{"formula": "TiFeIr6", "sg": "P4/mmm", "xc": "r²SCAN", "E_above_hull [meV/atom]": 19, "cohesive energy of the solid [eV/atom]": 6.94, "density of states at the Fermi level [per eV per atom]": 0.73, "bare linear specific-heat coefficient γb [mJ/(mol K²)]": 13.76, "volumetric mass density [g/cm^3]": 18.56, "heat of formation with spin-orbit effects included [eV/atom]": -0.431}
{"formula": "Ga13Zn3", "sg": "No. 8", "xc": "r²SCAN", "E_above_hull [meV/atom]": 103, "cohesive energy of the solid [eV/atom]": 2.48, "density of states at the Fermi level [per eV per atom]": 0.38, "bare linear specific-heat coefficient γb [mJ/(mol K²)]": 14.2, "volumetric mass density [g/cm^3]": 6.51}
{"formula": "Pt7Ca3B2", "sg": "No. 166", "xc": "r²SCAN", "E_above_hull [meV/atom]": 0.0, "cohesive energy of the solid [eV/atom]": 5.78, "density of states at the Fermi level [per eV per atom]": 0.19, "bare linear specific-heat coefficient γb [mJ/(mol K²)]": 5.4, "volumetric mass density [g/cm^3]": 12.65, "heat of formation with spin-orbit effects included [eV/atom]": -0.889}
{"formula": "VU3Sb5", "sg": "No. 193", "xc": "r²SCAN", "E_above_hull [meV/atom]": 0.0, "cohesive energy of the solid [eV/atom]": 4.36, "density of states at the Fermi level [per eV per atom]": 0.59, "bare linear specific-heat coefficient γb [mJ/(mol K²)]": 12.51, "volumetric mass density [g/cm^3]": 9.93, "heat of formation with spin-orbit effects included [eV/atom]": -0.597}
{"formula": "InMgCa2", "sg": "No. 63", "xc": "r²SCAN", "E_above_hull [meV/atom]": 1, "cohesive energy of the solid [eV/atom]": 2.45, "density of states at the Fermi level [per eV per atom]": 0.55, "bare linear specific-heat coefficient γb [mJ/(mol K²)]": 5.16, "volumetric mass density [g/cm^3]": 3.03}
{"formula": "ZrTi12Sn3", "sg": "Pmmm", "xc": "r²SCAN", "E_above_hull [meV/atom]": 69, "cohesive energy of the solid [eV/atom]": 4.69, "density of states at the Fermi level [per eV per atom]": 0.97, "bare linear specific-heat coefficient γb [mJ/(mol K²)]": 36.6, "volumetric mass density [g/cm^3]": 5.79, "heat of formation with spin-orbit effects included [eV/atom]": -0.207}
{"formula": "GaNi2Ta2", "sg": "No. 65", "xc": "r²SCAN", "E_above_hull [meV/atom]": 83, "cohesive energy of the solid [eV/atom]": 5.89, "density of states at the Fermi level [per eV per atom]": 0.57, "bare linear specific-heat coefficient γb [mJ/(mol K²)]": 6.70, "volumetric mass density [g/cm^3]": 12.95, "heat of formation with spin-orbit effects included [eV/atom]": -0.277}
{"formula": "WVTi3", "sg": "No. 2", "xc": "r²SCAN", "E_above_hull [meV/atom]": 65, "cohesive energy of the solid [eV/atom]": 5.31, "density of states at the Fermi level [per eV per atom]": 1.00, "bare linear specific-heat coefficient γb [mJ/(mol K²)]": 11.80, "volumetric mass density [g/cm^3]": 7.77, "heat of formation with spin-orbit effects included [eV/atom]": 0.038}
{"formula": "CaRuRhAs2", "sg": "I-4m2", "xc": "r²SCAN", "E_above_hull [meV/atom]": 4, "cohesive energy of the solid [eV/atom]": 4.72, "density of states at the Fermi level [per eV per atom]": 0.38, "bare linear specific-heat coefficient γb [mJ/(mol K²)]": 4.45, "volumetric mass density [g/cm^3]": 7.06}
{"formula": "SnRh2P", "sg": "No. 14", "xc": "r²SCAN", "E_above_hull [meV/atom]": 0.0, "cohesive energy of the solid [eV/atom]": 5.08, "density of states at the Fermi level [per eV per atom]": 0.18, "bare linear specific-heat coefficient γb [mJ/(mol K²)]": 1.72, "volumetric mass density [g/cm^3]": 9.29, "heat of formation with spin-orbit effects included [eV/atom]": -0.694}
{"formula": "CaYRh6B4", "sg": "Pmmm", "xc": "r²SCAN", "E_above_hull [meV/atom]": 16, "cohesive energy of the solid [eV/atom]": 6.02, "density of states at the Fermi level [per eV per atom]": 0.36, "bare linear specific-heat coefficient γb [mJ/(mol K²)]": 10.3, "volumetric mass density [g/cm^3]": 8.38}
{"formula": "TaTe3", "sg": "No. 11", "xc": "r²SCAN+rVV10", "E_above_hull [meV/atom]": 20, "cohesive energy of the solid [eV/atom]": 4.29, "density of states at the Fermi level [per eV per atom]": 0.19, "bare linear specific-heat coefficient γb [mJ/(mol K²)]": 1.76, "volumetric mass density [g/cm^3]": 8.49, "heat of formation with spin-orbit effects included [eV/atom]": -0.317}
{"formula": "La4AsTeSe2", "sg": "No. 10", "xc": "r²SCAN+rVV10", "E_above_hull [meV/atom]": 21, "cohesive energy of the solid [eV/atom]": 5.56, "density of states at the Fermi level [per eV per atom]": 0.46, "bare linear specific-heat coefficient γb [mJ/(mol K²)]": 8.64, "volumetric mass density [g/cm^3]": 6.37, "heat of formation with spin-orbit effects included [eV/atom]": -2.071}
{"formula": "Ce4O4Se3", "sg": "No. 12", "xc": "r²SCAN", "E_above_hull [meV/atom]": 57, "cohesive energy of the solid [eV/atom]": 6.22, "density of states at the Fermi level [per eV per atom]": 0.74, "bare linear specific-heat coefficient γb [mJ/(mol K²)]": 19.2, "volumetric mass density [g/cm^3]": 6.48, "observed": "Ce4O4Se3 (Amm2): density = 6.29 g/cm³ (directly measured density)"}
{"formula": "Sn4PtIrBa2", "sg": "No. 38", "xc": "r²SCAN", "E_above_hull [meV/atom]": 7, "cohesive energy of the solid [eV/atom]": 4.46, "density of states at the Fermi level [per eV per atom]": 0.41, "bare linear specific-heat coefficient γb [mJ/(mol K²)]": 7.60, "volumetric mass density [g/cm^3]": 8.69, "heat of formation with spin-orbit effects included [eV/atom]": -0.705}
{"formula": "Mg3Y", "sg": "No. 221", "xc": "r²SCAN", "E_above_hull [meV/atom]": 27, "cohesive energy of the solid [eV/atom]": 2.38, "density of states at the Fermi level [per eV per atom]": 0.94, "bare linear specific-heat coefficient γb [mJ/(mol K²)]": 8.84, "volumetric mass density [g/cm^3]": 2.65}
{"formula": "AuCu2", "sg": "No. 62", "xc": "r²SCAN", "E_above_hull [meV/atom]": 8, "cohesive energy of the solid [eV/atom]": 3.78, "density of states at the Fermi level [per eV per atom]": 0.30, "bare linear specific-heat coefficient γb [mJ/(mol K²)]": 2.13, "volumetric mass density [g/cm^3]": 13.21, "heat of formation with spin-orbit effects included [eV/atom]": -0.051}
{"formula": "Al2Mg2Ca", "sg": "No. 139", "xc": "r²SCAN", "E_above_hull [meV/atom]": 95, "cohesive energy of the solid [eV/atom]": 2.66, "density of states at the Fermi level [per eV per atom]": 0.47, "bare linear specific-heat coefficient γb [mJ/(mol K²)]": 5.60, "volumetric mass density [g/cm^3]": 1.97}
{"formula": "Ga4Fe3Zr2", "sg": "No. 69", "xc": "r²SCAN", "E_above_hull [meV/atom]": 64, "cohesive energy of the solid [eV/atom]": 4.46, "density of states at the Fermi level [per eV per atom]": 0.34, "bare linear specific-heat coefficient γb [mJ/(mol K²)]": 7.29, "volumetric mass density [g/cm^3]": 7.59}
{"formula": "PtNiFe6", "sg": "No. 65", "xc": "r²SCAN", "E_above_hull [meV/atom]": 44, "cohesive energy of the solid [eV/atom]": 4.89, "density of states at the Fermi level [per eV per atom]": 0.54, "bare linear specific-heat coefficient γb [mJ/(mol K²)]": 10.16, "volumetric mass density [g/cm^3]": 9.91, "heat of formation with spin-orbit effects included [eV/atom]": -0.102}
{"formula": "Sn2CuBaSe4", "sg": "No. 63", "xc": "r²SCAN+rVV10", "E_above_hull [meV/atom]": 49, "cohesive energy of the solid [eV/atom]": 3.89, "density of states at the Fermi level [per eV per atom]": 0.30, "bare linear specific-heat coefficient γb [mJ/(mol K²)]": 5.68, "volumetric mass density [g/cm^3]": 5.98, "heat of formation with spin-orbit effects included [eV/atom]": -0.870}
{"formula": "CoY3Sr", "sg": "No. 221", "xc": "r²SCAN", "E_above_hull [meV/atom]": 97, "cohesive energy of the solid [eV/atom]": 3.73, "density of states at the Fermi level [per eV per atom]": 0.95, "bare linear specific-heat coefficient γb [mJ/(mol K²)]": 11.20, "volumetric mass density [g/cm^3]": 4.32}
{"formula": "Ba6Sb2AsSe", "sg": "No. 14", "xc": "r²SCAN+rVV10", "E_above_hull [meV/atom]": 87, "cohesive energy of the solid [eV/atom]": 3.89, "density of states at the Fermi level [per eV per atom]": 0.33, "bare linear specific-heat coefficient γb [mJ/(mol K²)]": 7.8, "volumetric mass density [g/cm^3]": 4.72, "heat of formation with spin-orbit effects included [eV/atom]": -1.422}
{"formula": "In5Au12Si2", "sg": "No. 12", "xc": "r²SCAN", "E_above_hull [meV/atom]": 52, "cohesive energy of the solid [eV/atom]": 3.39, "density of states at the Fermi level [per eV per atom]": 0.23, "bare linear specific-heat coefficient γb [mJ/(mol K²)]": 10.3, "volumetric mass density [g/cm^3]": 13.42, "heat of formation with spin-orbit effects included [eV/atom]": -0.109}